Computed values

## 1:1:1 H/I/SH-terminated Si(111) surface (ε = −2.5%)
DFT-PBEsol results
surface grafting energy: -0.379 eV per site